## intermetallic MgHfRh4Zn2 (P4/mmm)
r2SCAN+SOC results
volume of the conventional unit cell (Z = 1): 116.0 Å³

## Ta2Nb2AsN3 (Pmm2)
HSE06 results
cell volume V (Z = 1): 97.90 Å³

## tantalum zirconium molybdenum phosphide TaZrMo2P4 (Pmm2)
mBEEF results
volume of the conventional unit cell (Z = 1): 123.5 Å³
volume per atom: 15.44 Å³

## yttrium copper silver selenide Y2CuAgSe4 (Cm)
PBEsol results
conventional cell volume (Z = 2): 375.9 Å³
volume per atom: 23.50 Å³

## tellurium tetrachloride (TeCl4) (C2/c)
r2SCAN-L results
cell volume V: 2479 Å³
number of atoms in the cell: 80
volume per atom: 30.99 Å³

## beryllium oxide (BeO) (F-43m)
MACE-MPA-0 (machine-learned potential) results
unit cell volume (8 atoms): 56.24 Å³

## zinc blende vanadium nitride (F-43m)
PET-OMAD-S (machine-learned potential) results
conventional cell volume: 84.00 Å³
number of formula units Z: 4

## Tl3SbBr6 (Fm-3m)
r2SCAN results
cell volume V (Z = 4): 1589 Å³

## Hg6S3SeTe2 (P3m1)
PET-OMat-S (machine-learned potential) results
unit cell volume (12 atoms): 370.4 Å³

## rubidium zinc indium bromide RbZnInBr6 (P312)
PBEsol results
conventional cell volume (Z = 1): 308.8 Å³

## A-type cerium(III) oxide
r2SCAN results
volume of the conventional unit cell (5 atoms): 78.75 Å³

## LiEuPSe4 (Ama2)
optB88-vdW results
cell volume V (Z = 4): 710.4 Å³

## Ni7FeGe8Te8O48 (P-3)
r2SCAN+U results
cell volume: 766.1 Å³
number of atoms in the cell: 72

## GdOs2Si2 (I4/mmm)
PBEsol results
unit-cell volume (Z = 2): 165.3 Å³

## barium strontium copper oxide BaSrCu4O4 (I-4m2)
PBEsol results
conventional cell volume: 308.0 Å³
number of atoms in the cell: 20
volume per atom: 15.40 Å³

## Sn2Te2Se (R-3m)
rVV10 results
unit cell volume (hexagonal axes): 467.7 Å³
number of formula units Z: 3

## magnesium zinc telluride MgZn5Te6 (P3m1)
PBEsol results
volume of the unit cell (Z = 1): 345.1 Å³

## manganese nickel aluminum boride Mn2NiAl2B2 (Cmmm)
PBEsol results
volume of the conventional unit cell (14 atoms): 136.5 Å³

## lithium metaphosphate (LiPO3) (R3m)
r2SCAN+D3(BJ) results
unit cell volume (hexagonal axes, 15 atoms): 217.2 Å³
volume per atom: 14.48 Å³

## intermetallic Mo6RuNi (Pm-3)
MACE-MPA-0 (machine-learned potential) results
conventional cell volume: 118.4 Å³
number of atoms in the cell: 8
volume per atom: 14.80 Å³

## CaZnGeS4 (I-4)
mBEEF results
cell volume (Z = 2): 322.3 Å³

## PtCuTe2 (P4/mmm)
PET-OMat-S (machine-learned potential) results
cell volume (Z = 1): 85.11 Å³
volume per atom: 21.28 Å³

## titanium(III) oxyfluoride (TiOF) (P4/mmm)
r2SCAN+rVV10 results
unit cell volume: 31.86 Å³
number of atoms in the cell: 3

## titanium niobium molybdenum germanide Ti6NbMoGe4 (C2/m)
PBEsol results
conventional cell volume (24 atoms): 368.7 Å³